r²SCAN gives Cu4PtSc5 (space group #123) a λ_dip (reflectance) of 460 nm and a R at the reflectance dip of 26 %.

r²SCAN gives Ti3HfN4 (space group #65) a λ_dip (reflectance) of 410 nm and a R at the reflectance dip of 10 %.

r²SCAN gives Al12Pt7La2 (space group #174) a λ_dip (reflectance) of 440 nm and a R at the reflectance dip of 45 %.

r²SCAN gives SnGa6Zn (space group #2) a λ_dip (reflectance) of 630 nm and a R at the reflectance dip of 77 %.

r2SCAN+rVV10 predicts that SnAu3Sb (space group #11) has a λ_dip (reflectance) of 500 nm and a R at the reflectance dip of 52 %.

r²SCAN gives Ga2ZnBa (space group #166) a λ_dip (reflectance) of 470 nm and a R at the reflectance dip of 45 %.

r²SCAN gives Mg2Ca2Sr (space group #127) a λ_dip (reflectance) of 630 nm and a R at the reflectance dip of 62 %.

r²SCAN gives antiperovskite AlHo3C a λ_dip (reflectance) of 700 nm and a R at the reflectance dip of 41 %.

r2SCAN+rVV10 predicts that Ba2GeBiAs (space group #11) has a λ_dip (reflectance) of 540 nm and a R at the reflectance dip of 33 %.

r²SCAN gives Zn2Au4MgSr (space group #166) a λ_dip (reflectance) of 470 nm and a R at the reflectance dip of 57 %.

r²SCAN predicts that Heusler SnNi2Mg has a λ_dip (reflectance) of 580 nm and a R at the reflectance dip of 36 %.

r2SCAN+rVV10 gives BiAlSe2 (space group R-3m) a λ_dip (reflectance) of 670 nm and a R at the reflectance dip of 26 %.